Computed values

- Ca₂In₂S₅ (calcium indium sulfide) (P3̄m1): r2SCAN+rVV10 total spin moment 0.00 μB/formula unit
- Nb₃PdH₃ (niobium palladium hydride) (P4/mmm): r²SCAN net moment per formula unit 0.00 μB
- LiV₂F₁₀·2H₂O (P1): r2SCAN+U+rVV10 magnetic moment 1.00 μB per formula unit
- Li₄FeAs₂ (lithium iron arsenide) (Pma2): r²SCAN M_tot per f.u. 0.00 Bohr magnetons
- intermetallic Sr₂AuGa₃ (P6̄m2): r²SCAN total magnetic moment per formula unit 0.53 μB
- CoC₄N₂H₄Br₂ (Cmmm): r2SCAN+rVV10 (remark: another spin order may be lower) magnetic moment 3.00 μB per formula unit
- FrGdHgS₃ (francium gadolinium mercury sulfide) (Cmcm): r2SCAN+rVV10 net magnetic moment 0.00 μB/formula unit
- ReAlSi (rhenium aluminum silicide) (I4mm): GGA-PBE M_tot per f.u. 0.00 Bohr magnetons
- Hf₂SiAsTe₂ (P4̄m2): r²SCAN magnetic moment 0.00 μB per formula unit
- B2 CoAl (Pm-3m): HSE (remark: in its own antiferromagnetic order) total magnetic moment 0.00 μB/formula unit
- Sc2CoRh5B2 (P4/mbm): r²SCAN total moment μ_tot 0.00 μB per formula unit
- Ir2TaO6 (P42/mnm): r²SCAN magnetic moment 0.91 μB per formula unit
- K₄Zr₃V₂O₁₂ (potassium zirconium vanadium oxide) (P3̄m1): PBE+U (remark: another spin order may be lower) total magnetic moment per formula unit 2.00 μB
- Ta₃ReS₆ (tantalum rhenium sulfide) (P6₃22): r²SCAN magnetic moment 0.00 μB/formula unit
- CaBF₅ (C2/c): r2SCAN+rVV10 total magnetic moment per formula unit 0.00 μB
- AlNiTeO₆ (Pc): r2SCANh (remark: the magnetic order is undecided) net moment per formula unit 0.00 μB
- Bi₂PbPo₄ (R3̄m): r2SCAN+rVV10 total magnetic moment 0.00 μB per formula unit
- ZrTeS (P3m1): r2SCAN+D4 total magnetic moment 0.00 μB per formula unit
- SnGe₂O₆ (C2/c): HSE total magnetic moment per formula unit 0.00 μB
- Re₂OsSi₂ (rhenium osmium silicide) (I4/mmm): GGA-PBEsol magnetic moment 0.00 μB per formula unit
- intermetallic NbNi (Cmcm): r²SCAN total magnetic moment 0.00 μB/formula unit
- α-SnTe: r²SCAN total moment μ_tot 0.00 μB per formula unit
- Hf₂Al₄C₅ (hafnium aluminum carbide) (R3̄m): HSE total magnetic moment 0.00 μB per formula unit
- thiospinel Cr₂CuS₄: r²SCAN total magnetic moment 5.11 μB/formula unit